DFT results

r2SCAN+rVV10 gives Zn5Te3Se2 [P-4m2] a net spin moment of 0.00 μ_B/atom.

HSE06 predicts that Ga4Al3SbAs6 [No. 160] (+1.5% shear strain between [11-20] and [0001]) has an average nearest-neighbour interatomic distance of 2.469 Å, a shortest As–neighbor distance in the first coordination shell of 2.454 Å and a d_max from As to its first coordination shell of 2.485 Å.